When monoclinic Fe2AsTe3 [No. 6] is calculated with r2SCAN, the net magnetic moment μ is 0.18 Bohr magnetons per atom. When rhombohedral Ba3Sr3PuO8 [No. 166] is calculated with r2SCAN, the net magnetic moment μ is 0.27 Bohr magnetons per atom. We ran r2SCAN+rVV10 on hexagonal SrAs2O6 [No. 193] and found that its net magnetic moment μ is 0.00 Bohr magnetons per atom. When KPbNpCl6 [P-31c] is calculated with r2SCAN+rVV10, the net magnetic moment μ is 0.00 Bohr magnetons per atom. When Ga8GeSi7O28 [P1] is calculated with r2SCAN, the net magnetic moment μ is 0.00 Bohr magnetons per atom. In experiments on unstrained TlNiF3 (6H, P63/mmc), the saturation moment per atom is 0.084 μB (77 K). We ran HSE06 on cubic perovskite TlNiF3 [No. 221] (ε_biax = -2% in the (110) plane) and found that its net magnetic moment μ is 0.00 Bohr magnetons per atom. When Sr3ScInSb4 [Pmn21] is calculated with r2SCAN, the net magnetic moment μ is 0.00 Bohr magnetons per atom. We ran r2SCAN on cubic Nb3Cr3C [No. 227] and found that its net magnetic moment μ is 0.00 Bohr magnetons per atom.